Simulation summary

When amorphous Ti0.9Nd0.1O1.95 on InGaAs2 is calculated with dielectric-dependent PBE0 (remark: a learned potential made the glass; this method failed its lab check; 4f levels left out), the computed energy gap of the insulator is 4.538 eV.

We ran HSE06+SOC on conduction electrons in ordered AgGa0.5Al0.5Te2 (I-4, no. 82) and found that its Seebeck coefficient (1e+18 cm⁻³ doping, 300 K) is -235 μV/K, its Seebeck coefficient (1e+19 cm⁻³ doping, 300 K) is -88 μV/K and its Seebeck coefficient (1e+20 cm⁻³ doping, 300 K) is -61 μV/K.